DFT results

Crystal, Symmetry, Functional, Result
Gd6TaO12, "R-3, #148", MACE-MPA-0 (machine-learned potential), unit cell volume (hexagonal axes) 816.7 Å³; number of atoms in the cell 57
Re2PtC, "R-3m, #166", DFT (r2SCAN), "unit cell volume (hexagonal axes, 24 atoms) 300.2 Å³; volume per atom 12.51 Å³"
MnCo2, "P-3m1, #164", DFT (LDA), unit cell volume 29.32 Å³; number of atoms in the cell 3
Ge3S4Te2, "P3m1, #156", rev-vdW-DF2, unit cell volume 200.2 Å³; number of formula units Z 1
LiMgF3, "R-3, #148", DFT (r2SCAN), unit cell volume (hexagonal axes) 303.3 Å³; number of atoms in the cell 30; volume per atom 10.11 Å³
TaW5Mo6, "Immm, #71", EAM (force field), unit cell volume 384.5 Å³; number of atoms in the cell 24; volume per atom 16.02 Å³
SrLa, "P4/mmm, #123", DFT-PBEsol, unit cell volume (2 atoms) 82.56 Å³; volume per atom 41.28 Å³
BaAu, Fm-3m, DFT (r2SCAN), unit cell volume (Z = 4) 294.5 Å³; volume per atom 36.81 Å³
beta-Rb2CO3, Pnma, DFT (r2SCAN), unit cell volume (24 atoms) 444.5 Å³
Zr4SeS, "C2/m, #12", hybrid DFT (HSE06), unit cell volume 501.2 Å³; number of formula units Z 4
BaY2Mo4O16, "C2/c, #15", r2SCAN+rVV10, unit cell volume 1242 Å³; number of formula units Z 4
HfZr2CN2, Cmcm, DFT-PBE, unit cell volume (24 atoms) 295.0 Å³